Computed values

Formula & Method & Remark & Result \\
\hline
amorphous tin gallium tungsten oxide (Sn$_{0.63}$Ga$_{0.27}$W$_{0.1}$O$_{1.965}$) & r2SCAN+rVV10 & a learned potential made the glass; this method failed its lab check; its conductivities tend to be low & Allen-Feldman thermal conductivity (100 K) 0.414 W/(m K); Allen-Feldman thermal conductivity (150 K) 0.556 W/(m K); Allen-Feldman thermal conductivity (200 K) 0.654 W/(m K); Allen-Feldman thermal conductivity (250 K) 0.723 W/(m K); Allen-Feldman thermal conductivity (400 K) 0.833 W/(m K); Allen-Feldman thermal conductivity (500 K) 0.867 W/(m K) \\
amorphous B68C32 at 1.972 g/cm³ & r2SCAN+rVV10 & a learned potential made the glass; this method failed its lab check; its conductivities tend to be low & Allen-Feldman thermal conductivity (600 K) 1.92 W/(m K) \\
amorphous Te-Si (23 at.% Si, balance Te) & r2SCAN+rVV10 & a learned potential made the glass; this method failed its lab check; its conductivities tend to be low & Allen-Feldman thermal conductivity (600 K) 0.114 W/(m K) \\
amorphous Se-Ge-As (31 at.% Ge and 28 at.% As, balance Se) & r2SCAN+rVV10 & a learned potential made the glass; this method failed its lab check; its conductivities tend to be low & Allen-Feldman thermal conductivity (100 K) 0.153 W/(m K); Allen-Feldman thermal conductivity (150 K) 0.164 W/(m K); Allen-Feldman thermal conductivity (200 K) 0.169 W/(m K); Allen-Feldman thermal conductivity (250 K) 0.172 W/(m K); Allen-Feldman thermal conductivity (400 K) 0.175 W/(m K); Allen-Feldman thermal conductivity (500 K) 0.175 W/(m K) \\
amorphous Si:H (5 at.% H, 2.243 g/cc) & r2SCAN+rVV10 & a learned potential made the glass; this method failed its lab check; its conductivities tend to be low & Allen-Feldman thermal conductivity (600 K) 0.802 W/(m K) \\
amorphous Te-Ge-Sn (36 at.% Ge and 5 at.% Sn, balance Te) & r2SCAN+rVV10 & a learned potential made the glass; this method failed its lab check; its conductivities tend to be low & Allen-Feldman thermal conductivity (600 K) 0.160 W/(m K) \\
amorphous In81Ge19 oxide & r2SCAN+rVV10 & a learned potential made the glass; this method failed its lab check; its conductivities tend to be low & Allen-Feldman thermal conductivity (600 K) 0.855 W/(m K) \\
amorphous aluminum lanthanum strontium oxide (Al$_{0.65}$La$_{0.25}$Sr$_{0.1}$O$_{1.45}$) & r2SCAN+rVV10 & a learned potential made the glass; this method failed its lab check; its conductivities tend to be low & Allen-Feldman thermal conductivity (600 K) 1.00 W/(m K) \\
amorphous La/Al-doped Y$_2$O$_3$ (8 cation % La and 6 cation % Al) & r2SCAN+rVV10 & a learned potential made the glass; this method failed its lab check; its conductivities tend to be low & Allen-Feldman thermal conductivity (100 K) 0.485 W/(m K); Allen-Feldman thermal conductivity (150 K) 0.660 W/(m K); Allen-Feldman thermal conductivity (200 K) 0.774 W/(m K); Allen-Feldman thermal conductivity (250 K) 0.847 W/(m K); Allen-Feldman thermal conductivity (400 K) 0.953 W/(m K); Allen-Feldman thermal conductivity (500 K) 0.983 W/(m K) \\
amorphous Si$_{0.455}$N$_{0.545}$:H (4.7 at.% H, 2.8 g/cc) & r2SCAN+rVV10 & a learned potential made the glass; this method failed its lab check; its conductivities tend to be low & Allen-Feldman thermal conductivity (600 K) 1.62 W/(m K) \\
amorphous Se-Ge-Sb (16 at.% Ge and 16 at.% Sb, balance Se) & r2SCAN+rVV10 & a learned potential made the glass; this method failed its lab check; its conductivities tend to be low & Allen-Feldman thermal conductivity (100 K) 0.124 W/(m K); Allen-Feldman thermal conductivity (150 K) 0.131 W/(m K); Allen-Feldman thermal conductivity (200 K) 0.134 W/(m K); Allen-Feldman thermal conductivity (250 K) 0.135 W/(m K); Allen-Feldman thermal conductivity (400 K) 0.137 W/(m K); Allen-Feldman thermal conductivity (500 K) 0.138 W/(m K) \\
amorphous Al75La25 oxide & r2SCAN+rVV10 & a learned potential made the glass; this method failed its lab check; its conductivities tend to be low & Allen-Feldman thermal conductivity (600 K) 1.20 W/(m K) \\
amorphous silicon boron zinc oxide (Si$_{0.63}$B$_{0.22}$Zn$_{0.15}$O$_{1.74}$) & r2SCAN+rVV10 & a learned potential made the glass; this method failed its lab check; its conductivities tend to be low & Allen-Feldman thermal conductivity (600 K) 0.906 W/(m K) \\
amorphous zirconium niobium hafnium oxide (Zr$_{0.62}$Nb$_{0.24}$Hf$_{0.14}$O$_{2.12}$) & r2SCAN+rVV10 & a learned potential made the glass; this method failed its lab check; its conductivities tend to be low & Allen-Feldman thermal conductivity (600 K) 1.12 W/(m K) \\
amorphous tantalum titanium silicon oxide (Ta$_{0.8}$Ti$_{0.13}$Si$_{0.07}$O$_{2.4}$) & r2SCAN+rVV10 & a learned potential made the glass; this method failed its lab check; its conductivities tend to be low & Allen-Feldman thermal conductivity (600 K) 0.800 W/(m K) \\
amorphous AlSiBaON (26.1 at.% Al, 12.6 at.% Si, 3.4 at.% Ba, 38.2 at.% O and 19.7 at.% N) & r2SCAN+rVV10 & a learned potential made the glass; this method failed its lab check; its conductivities tend to be low & Allen-Feldman thermal conductivity (600 K) 1.36 W/(m K) \\
amorphous SiAlON (32.9 at.% Si, 9.3 at.% Al, 13.9 at.% O and 43.9 at.% N) & r2SCAN+rVV10 & a learned potential made the glass; this method failed its lab check; its conductivities tend to be low & Allen-Feldman thermal conductivity (100 K) 0.503 W/(m K); Allen-Feldman thermal conductivity (150 K) 0.816 W/(m K); Allen-Feldman thermal conductivity (200 K) 1.06 W/(m K); Allen-Feldman thermal conductivity (250 K) 1.24 W/(m K); Allen-Feldman thermal conductivity (400 K) 1.56 W/(m K); Allen-Feldman thermal conductivity (500 K) 1.66 W/(m K) \\
amorphous Al-La-Y-O (cation ratio Al:La:Y = 66:22:12) & r2SCAN+rVV10 & a learned potential made the glass; this method failed its lab check; its conductivities tend to be low & Allen-Feldman thermal conductivity (100 K) 0.414 W/(m K); Allen-Feldman thermal conductivity (150 K) 0.598 W/(m K); Allen-Feldman thermal conductivity (200 K) 0.733 W/(m K); Allen-Feldman thermal conductivity (250 K) 0.831 W/(m K); Allen-Feldman thermal conductivity (400 K) 0.993 W/(m K); Allen-Feldman thermal conductivity (500 K) 1.05 W/(m K) \\